First-principles data

GGA-PBE predicts that Ho3NbO7 in Cm has a mean atomic volume of 13.4 Å³ per atom.

GGA-PBEsol gives ordered In0.75Ga0.25N in P-4m2 a mean atomic volume of 14.4 Å³ per atom.

SevenNet-l3i5 (machine-learned potential) predicts that Mo2CGe in P-6m2 has a mean atomic volume of 13.3 Å³ per atom.

r²SCAN gives Sr2PdCuH6 in Fm-3m a mean atomic volume of 10.8 Å³ per atom.